DFT (r2SCAN) run on trigonal Tm₂O₂(CN₂) (space group P3̄m1, no. 164) finished: constant-volume specific heat (Cv, 298 K) = 0.306 J/g·K
DFT (r2SCAN) run on Hf3Pd4Bi4 (space group I-42m) finished: stiffness coefficient c11 = 143 GPa, stiffness coefficient c12 = 83.9 GPa, stiffness coefficient c13 = 82.3 GPa, stiffness coefficient c33 = 143 GPa, stiffness coefficient c44 = 43.2 GPa, stiffness coefficient c66 = 50.6 GPa
r2SCAN+rVV10 run on Ca2CdSb2 (space group Pnma), (101) surface finished: E_surf = 0.63 J/m2
DFT (r2SCAN) run on cubic Li₃GaN₂ (space group Ia3̄, no. 206) finished: average Bader volume per Li atom = 2.9 Å³, average Bader volume per Ga atom = 10.1 Å³, average Bader volume per N atom = 17.9 Å³
DFT (r2SCAN) run on KNa3Cu2P2 (space group Pm) finished: distance to the convex hull = 27 meV atom⁻¹, cohesive energy = 2.76 eV/atom, crystal density = 2.91 g cm⁻³
r2SCAN+rVV10 run on Pnma NiGe(101) on an I4/mmm VNi₃(101) substrate finished: work per unit area to separate the interface into two free surfaces = 5.00 J/m2, shortest distance across the interface = 2.21 angstrom, ΔΦ (NiGe relative to VNi₃) = -0.05 eV
DFT (r2SCAN) run on cubic Cu₇Ga (space group Fm3̄m, no. 225) finished: shear modulus G = 54.6 GPa, Young's modulus of elasticity = 147 GPa, Poisson's ratio = 0.34, crystal density = 9.06 g cm⁻³, B = 156 GPa, universal anisotropy index A^U = 1.8
DFT-PBEsol run on tetragonal SrRhGe₂Si (space group I4mm, no. 107), neutral missing silicon atom (VSi), 45-atom supercell finished: D(E) averaged from about 0.4 eV below to about 0.4 eV above EF = 0.383 states/eV per atom
r2SCAN+rVV10 run on bilayer with MoSe₂ on top of GaGeTe finished: binding energy between the layers = 14.8 meV Å⁻², van der Waals gap = 3.67 angstrom, interface dipole = 0.0920 eV
GW (G0W0@r2SCAN) run on trigonal W₂TeSe₃ (space group P3m1, no. 156) finished: calculated lowest direct bandgap = 1.40 eV, quasiparticle residue at the top of the valence band = 0.76, QP renormalization factor Z_CBM = 0.75, calculated energy gap including spin-orbit interaction = 1.15 eV, calculated minimum vertical band gap in the presence of SOC = 1.15 eV
r2SCAN with spin–orbit coupling run on monoclinic Ba₂P₇Br (space group P2₁/m, no. 11), holes finished: maximum power factor divided by relaxation time at 300 K = 13 ×10¹⁰ W/(m K² s), maximum power factor divided by relaxation time at 600 K = 27 ×10¹⁰ W/(m K² s), maximum power factor divided by relaxation time at 900 K = 33 ×10¹⁰ W/(m K² s)
DFT (r2SCAN) run on monoclinic ZnCrO₄ (space group P2₁/c, no. 14) finished: ⟨q_Bader⟩(Zn) = 1.47 e, ⟨q_Bader⟩(Cr) = 2.23 e, ⟨q_Bader⟩(O) = -0.93 e
r2SCAN+rVV10 run on Sr2Bi2CuO6 (space group Cccm) finished: minimum Cu–O interatomic distance = 1.86 angstrom, minimum Bi–O interatomic distance = 2.03 angstrom, minimum Sr–O interatomic distance = 2.55 angstrom
HSE06 with r2SCAN's spin-orbit shift run on bilayer with CaFI on top of TiNBr finished: calculated bandgap of TiNBr = 1.60 eV, calculated bandgap of CaFI = 5.25 eV
DFT (r2SCAN) run on Zr2CrSi2 (space group C2/m) finished: ⟨q_Bader⟩(Zr) = 1.38 e, ⟨q_Bader⟩(Cr) = 0.20 e, ⟨q_Bader⟩(Si) = -1.48 e
DFT (r2SCAN) run on tetragonal NdSmO₂Cl₂ (space group P4mm, no. 99) finished: electric field gradient Vzz at O = -0.31 ×10²¹ V/m², oxygen electric field gradient (EFG) asymmetry parameter = 0.00, modulus of the oxygen nuclear quadrupole coupling e²Qq/h = 0.192 MHz, maximum oxygen nuclear quadrupole resonance (NQR) frequency = 0.058 MHz